1. Al4InGaP4As2 [Cm]: r2SCAN unit cell volume (Z = 2) 528.8 Å³, volume per atom 22.03 Å³
2. Mn2Co2Al7 [C2/m]: r2SCAN volume of the unit cell 300.1 Å³, number of formula units Z 2
3. L12 FePt3: PBE (remark: not the ground state) cell volume V (Z = 1) 59.83 Å³, volume per atom 14.96 Å³
4. zinc difluoride [#225]: PET-OMat-S (machine-learned potential) conventional cell volume (12 atoms) 131.3 Å³